First-principles data

KHIBr (P6$_3$mc, no. 186) by DFT-PBEsol -> shear modulus (Hill average) 1.48 GPa, Young's modulus (Hill average) 4.19 GPa, highest zone-centre vibration of the computed cell 1460 cm⁻¹, energy of mixing from KHBr2 and KHI2 in the P63/mmc structure 2.342 meV/atom, Poisson's ratio (Hill average) 0.417, longitudinal speed of sound in a polycrystal 2.022 km/s
BaSbAs$_2$ (C2/m, no. 12) by PET-MAD-S 1.6 (machine-learned potential) -> shear modulus (Hill average) 19.94 GPa, Young's modulus (Hill average) 49.84 GPa, Poisson's ratio (Hill average) 0.250, longitudinal speed of sound in a polycrystal 3.268 km/s, transverse speed of sound in a polycrystal 1.887 km/s, elastic Debye temperature 200.0 K